Simulation summary

| crystal | symmetry | theory | result | experiment |
|---|---|---|---|---|
| MgZnS2 | Pmc2_1 | GW (G0W0 from r²SCAN) | calculated minimum vertical gap between the valence and conduction bands 4.50 eV; VBM quasiparticle weight Z 0.78; QP renormalization factor Z_CBM 0.82; calculated band gap including spin-orbit coupling 4.48 eV; calculated minimum direct band gap with spin-orbit coupling 4.48 eV | - |
| C38H32F2N2Si2 | P-1 | HSE06 | calculated minimum vertical gap between the valence and conduction bands 3.09 eV; calculated band gap including spin-orbit coupling 2.94 eV | - |
| SrTa2O6 | P-31m | HSE06 | calculated minimum vertical gap between the valence and conduction bands 6.10 eV; theoretical density 6.95 g/cc; energy relative to competing phases 16 meV atom⁻¹ | SrTa2O6 (orthorhombic, Pnma): band gap 4.4 eV |
| RbGeBr2F | P2_1/m | HSE06 | calculated minimum vertical gap between the valence and conduction bands 4.49 eV; calculated band gap including spin-orbit coupling 4.39 eV | - |